{"formula": "Ir3Ti2Mg", "sg": "P4/mmm, no. 123", "xc": "r²SCAN", "colour CIELAB (L*)": 77, "colour CIELAB (a*)": 2, "colour CIELAB (b*)": -1, "colour CIELAB (C*)": 2}
{"formula": "Pd8SiP2", "sg": "C2/m, no. 12", "xc": "r²SCAN", "colour CIELAB (L*)": 78, "colour CIELAB (a*)": -1, "colour CIELAB (b*)": 6, "colour CIELAB (C*)": 6}
{"formula": "Ga5Au3Ca2", "sg": "Ibam, no. 72", "xc": "r²SCAN", "colour CIELAB (L*)": 82, "colour CIELAB (a*)": -2, "colour CIELAB (b*)": 7, "colour CIELAB (C*)": 7}
{"formula": "Sn2AuPdSr", "sg": "P4/nmm, no. 129", "xc": "r²SCAN", "colour CIELAB (L*)": 85, "colour CIELAB (a*)": -3, "colour CIELAB (b*)": 11, "colour CIELAB (C*)": 12}
{"formula": "YCu4Zn8", "sg": "I4/mmm", "xc": "r²SCAN", "colour CIELAB (L*)": 84, "colour CIELAB (a*)": 0.00, "colour CIELAB (b*)": 11, "colour CIELAB (C*)": 11}
{"formula": "Pt2BaGeSb", "sg": "P2_1/m, no. 11", "xc": "r²SCAN", "colour CIELAB (L*)": 76, "colour CIELAB (a*)": 3, "colour CIELAB (b*)": 16, "colour CIELAB (C*)": 16}
{"formula": "CdPd2Pr2", "sg": "P4/mbm, no. 127", "xc": "r²SCAN", "colour CIELAB (L*)": 77, "colour CIELAB (a*)": -4, "colour CIELAB (b*)": 5, "colour CIELAB (C*)": 6}
{"formula": "Cm2SiI2", "sg": "P-3m1, no. 164", "xc": "r²SCAN+rVV10", "colour CIELAB (L*)": 56, "colour CIELAB (a*)": -6, "colour CIELAB (b*)": 4, "colour CIELAB (C*)": 7}
{"formula": "Al2Ir", "sg": "Pnma, no. 62", "xc": "r²SCAN", "colour CIELAB (L*)": 71, "colour CIELAB (a*)": 1, "colour CIELAB (b*)": 4, "colour CIELAB (C*)": 4}
{"formula": "Zn4AgCa2Si3", "sg": "P-4m2, no. 115", "xc": "r²SCAN", "colour CIELAB (L*)": 73, "colour CIELAB (a*)": -1, "colour CIELAB (b*)": -6, "colour CIELAB (C*)": 7}
{"formula": "Zn4AuY", "sg": "Cmcm, no. 63", "xc": "r²SCAN", "colour CIELAB (L*)": 84, "colour CIELAB (a*)": 2, "colour CIELAB (b*)": 5, "colour CIELAB (C*)": 5}
{"formula": "Ca2Ag", "sg": "P-62m", "xc": "r²SCAN", "colour CIELAB (L*)": 89, "colour CIELAB (a*)": -3, "colour CIELAB (b*)": 8, "colour CIELAB (C*)": 8}
{"formula": "Mg2Ba3P4", "sg": "C2/m, no. 12", "xc": "r²SCAN+rVV10", "colour CIELAB (L*)": 64, "colour CIELAB (a*)": -1, "colour CIELAB (b*)": -3, "colour CIELAB (C*)": 3}
{"formula": "IrY2Si2", "sg": "P4/mbm, no. 127", "xc": "r²SCAN", "colour CIELAB (L*)": 71, "colour CIELAB (a*)": 1, "colour CIELAB (b*)": -4, "colour CIELAB (C*)": 4}
{"formula": "Sn2AgTe4", "sg": "R-3m, no. 166", "xc": "r²SCAN+rVV10", "colour CIELAB (L*)": 69, "colour CIELAB (a*)": 5, "colour CIELAB (b*)": -5, "colour CIELAB (C*)": 8}
{"formula": "Tb3Se4", "sg": "I-43d, no. 220", "xc": "r²SCAN", "colour CIELAB (L*)": 52, "colour CIELAB (a*)": 6, "colour CIELAB (b*)": -11, "colour CIELAB (C*)": 13}